{"formula": "SiGe", "sg": "#58", "case": "constrained to the SiSn lattice", "xc": "DFT (r2SCAN)", "remark": "doubtful", "Voigt-Reuss-Hill Poisson ratio ν_VRH": -0.101}
{"formula": "Hf5Fe4Al", "sg": "P4/mmm", "xc": "DFT (PBEsol)", "Voigt-Reuss-Hill Poisson ratio ν_VRH": 0.331, "polycrystalline longitudinal sound velocity [km s⁻¹]": 4.480, "transverse acoustic velocity vT in polycrystalline form [km s⁻¹]": 2.250, "Debye temperature ΘD from the average sound velocity [K]": 300.8}